First-principles data

Calculations on orthorhombic Mg6Ir2B (Pmm2, #25) with r2SCAN yield a unit cell volume of 162.9 Å³ and a number of formula units Z of 1.
With PET-OMat-S (machine-learned potential), we obtain for hexagonal ScIrGa (P-62m, #189) a unit cell volume (Z = 3) of 156.0 Å³.
Calculations on rhombohedral In4BNP4 (R3m, #160) with PET-OMAD-S (machine-learned potential) yield a unit cell volume (hexagonal axes, Z = 3) of 612.7 Å³.
With PET-OMat-S (machine-learned potential), we obtain for orthorhombic AuAg2Pd3 (Amm2, #38) a unit cell volume (Z = 2) of 198.1 Å³.